DFT results

Task: estimate the r²SCAN+rVV10 with HSE06 band edges result for the BaTiO3 (100) [P4mm]/MgAl2Se4 (0001) [R-3m] heterojunction.
Answer: VBO (BaTiO3 relative to MgAl2Se4) -1.77 eV and CBO (BaTiO3 relative to MgAl2Se4) -0.446 eV

Task: estimate the TASK result for HfLi2Br6 (No. 162).
Answer: hole effective mass m_h* harmonically averaged over directions 1.190 mₑ

Task: estimate the LDA result for CV2 (No. 164) (+2.4% strain along [0001], no Poisson relaxation).
Answer: electronic density of states near the Fermi level (within about 0.2 eV) 0.580 states/eV per atom and average v_F 1.991 10⁵ m/s

Q: What does r2SCAN give for hcp cadmium (No. 194) (under uniaxial strain of -1.5% in the [11-20] direction)?
A: The crystallographic density D_x is 8.503 g/cm^3, the mean NN distance is 2.932 Å and the minimum distance from Cd to its nearest neighbors is 2.932 Å.
As measured, unstrained Cd (P63/mmc) has a density of 8.6 g/cm³ (298 K, rounded value).

Q: What does r²SCAN+rVV10 give for CsTlZnCl4 (P21/m)?
A: The mean Cs Bader volume is 37.6 Å³, the mean Tl Bader volume is 30.1 Å³, the mean Zn Bader volume is 11.9 Å³ and the mean Cl Bader volume is 31.9 Å³.

Q: What does r²SCAN+rVV10 give for C2H8Cl2N4NiS2 (Cc)?
A: The principal EFG component V_zz at the Ni site is 6.14 ×10²¹ V/m², the electric field gradient asymmetry η at the nickel nucleus is 0.91, the Ni NQCC (absolute value) is 24.1 MHz and the highest NQR transition frequency for Ni is 13.6 MHz.

Task: estimate the r²SCAN + spin-orbit coupling result for C15H8N2OS (No. 4).
Answer: valence-band spin splitting 0.00 meV and CB spin splitting 0.00 meV

Q: What does r²SCAN+rVV10 with HSE06 band edges give for the Si (110) [Fd-3m]/SiGe (110) [F-43m] heterojunction, fit 2 (remark: this method missed its lab check)?
A: The VBO (Si relative to SiGe) is -0.44 eV and the CBO (Si relative to SiGe) is -0.33 eV.
When the interface of Si with Si0.5Ge0.5 is measured, the valence band offset is 360 meV, or 0.36 eV (Si0.5Ge0.5's edge is the higher, film, strained, on unstrained Si (y = 0), error 60 meV, in situ x-ray photoemission) and the conduction band offset is 130 meV, or 0.13 eV (Si0.5Ge0.5's edge is the higher, film, strained, on Si0.75Ge0.25 buffer, error 60 meV, in situ x-ray photoemission).